Simulation summary

trigonal CGeSiSn in No. 156 by SevenNet-l3i5 (machine-learned potential) → volume of the conventional unit cell (Z = 1) 74.06 Å³, volume per atom 18.52 Å³
Na6PbO5 in I4mm by DFT-PBE → volume of the conventional unit cell 345.0 Å³, number of formula units Z 2
Cs3TeI in Pnma by DFT-PBE → volume of the conventional unit cell 1200 Å³, number of atoms in the cell 20
tetragonal Cl6Cs2INi in No. 139 by r2SCAN+U+rVV10 → volume of the conventional unit cell 616.2 Å³, number of atoms in the cell 20
Li2H2SeO5 in P21 by PBE+D3 → volume of the conventional unit cell 222.2 Å³, number of atoms in the cell 20, volume per atom 11.11 Å³
tetragonal Au4CaHg2 in No. 139 by DFT-PBEsol → volume of the conventional unit cell (Z = 2) 283.7 Å³
tetragonal Hf3Zn in No. 123 by DFT-PBEsol → volume of the conventional unit cell 78.42 Å³, number of atoms in the cell 4
monoclinic AsNbP3Ta3 in No. 8 by PET-OMat-S (machine-learned potential) → volume of the conventional unit cell 262.2 Å³, number of formula units Z 2
orthorhombic AlBa5Ir2O11 in No. 62 by DFT-r2SCAN → volume of the conventional unit cell (76 atoms) 1199 Å³, volume per atom 15.78 Å³
Hg6SSe5 in P3m1 by vdW-DF-cx → volume of the conventional unit cell (12 atoms) 355.1 Å³
tetragonal MgSb4Si2Zn in No. 82 by PET-MAD-S 1.6 (machine-learned potential) → volume of the conventional unit cell 460.9 Å³, number of formula units Z 2, volume per atom 28.80 Å³
cubic OSnTi3 in No. 221 by DFT-PBEsol → volume of the conventional unit cell 71.82 Å³, number of atoms in the cell 5
monoclinic vanadium diselenide in No. 11 by r2SCAN+rVV10 → volume of the conventional unit cell (12 atoms) 249.1 Å³, volume per atom 20.76 Å³
monoclinic AlW3 in No. 10 by r2SCAN+rVV10 → volume of the conventional unit cell (Z = 1) 61.52 Å³
1T-hafnium diselenide by HSE06+D3(BJ) → volume of the conventional unit cell 70.20 Å³, number of formula units Z 1, volume per atom 23.40 Å³
cubic F6GaY in No. 225 by r2SCAN0 → volume of the conventional unit cell (Z = 4) 525.8 Å³